* CoO₂ in No. 190: r²SCAN+U cell volume 275.2 Å³, number of formula units Z 6
* KTi12Ga3C6O6 in P-62m: DFT-r2SCAN cell volume (Z = 1) 372.4 Å³